Y4CoAg in C2/c, no. 15 / PBEsol+DMFT / electronic heat capacity coefficient γ 13.086 mJ/(mol K²)
Sc3NiAl5 in P-62m, no. 189 / PBEsol+DMFT / electronic heat capacity coefficient γ 7.668 mJ/(mol K²)
Zr2IrCo in R-3m, no. 166, [110], [001] shear strain component = +1.5% / PBEsol+DMFT / electronic heat capacity coefficient γ 17.552 mJ/(mol K²)
Hf2NbAs in P4/mmm, no. 123 / PBEsol+DMFT / electronic heat capacity coefficient γ 5.564 mJ/(mol K²)
ScRu2P2 in I4/mmm / PBEsol+DMFT / electronic heat capacity coefficient γ 4.400 mJ/(mol K²)
ordered Hf0.25Zr0.25Ti0.5N in R-3m, no. 166 / PBEsol+DMFT / electronic heat capacity coefficient γ 2.014 mJ/(mol K²)
Mn3Rh in Pm-3m / PBEsol+DMFT / electronic heat capacity coefficient γ 33.720 mJ/(mol K²)
Ni2RhAl in P4/mmm / PBEsol+DMFT / electronic heat capacity coefficient γ 20.736 mJ/(mol K²)
Ba3Ti2O6 in I4/mmm, no. 139 / PBEsol+DMFT / electronic heat capacity coefficient γ 16.13 mJ/(mol K²)
Ba2CaRuO6 in I4/m / PBEsol+DMFT (remark: not the ground state) / electronic heat capacity coefficient γ 48.77 mJ/(mol K²)
Rh2In3 in P-3m1, no. 164, external pressure of 16 GPa / PBEsol+DMFT / electronic heat capacity coefficient γ 7.360 mJ/(mol K²)
PdSiP2 in Ima2, no. 46, with the lattice vectors of NiSiP2 / PBEsol+DMFT / electronic heat capacity coefficient γ 2.096 mJ/(mol K²)
BaRh2In in P63/mmc, no. 194 / PBEsol+DMFT / electronic heat capacity coefficient γ 8.336 mJ/(mol K²)
W5MoN6 in P3m1, no. 156, (0001) biaxial strain, ε = -1% / PBEsol+DMFT / electronic heat capacity coefficient γ 19.46 mJ/(mol K²)
Rh2NiAl4 in R-3m, no. 166 / PBEsol+DMFT / electronic heat capacity coefficient γ 4.963 mJ/(mol K²)
NbMoW2Ru4Co8 in I4mm, no. 107, external pressure of 7.5 GPa / PBEsol+DMFT / electronic heat capacity coefficient γ 35.18 mJ/(mol K²)